Computed values

ordered Cd<sub>0.2</sub>Hg<sub>0.2</sub>Zn<sub>0.6</sub>Te (space group Imm2, No. 44) | PET-OMAD-S (machine-learned potential) | formation enthalpy: -0.34 eV/atom
riotintoite (Al(SO<sub>4</sub>)(OH)·3H<sub>2</sub>O) | r2SCAN+rVV10 | formation enthalpy: -1.55 eV/atom
SnGe2Te3 (space group Immm) | r2SCAN+rVV10 | formation enthalpy: -0.09 eV/atom
Pu<sub>4</sub>S<sub>3</sub>OF<sub>4</sub> (space group I-42m, No. 121) | SevenNet-l3i5 (machine-learned potential) | formation enthalpy: -2.65 eV/atom
TiMgHo<sub>2</sub>O<sub>6</sub> (space group P2<sub>1</sub>/c, No. 14) | DFT (r2SCAN) | formation enthalpy: -3.63 eV/atom
BiSc<sub>8</sub>SbTe<sub>6</sub> (space group Fmm2, No. 42) | DFT (r2SCAN) | formation enthalpy: -1.29 eV/atom
Rb<sub>2</sub>Np<sub>3</sub>O<sub>14</sub>Te<sub>2</sub> (space group P-1, No. 2) | DFT (r2SCAN) | formation enthalpy: -2.41 eV/atom
PtAs2O2 (space group R-3m) | r2SCAN+rVV10 | formation enthalpy: -0.20 eV/atom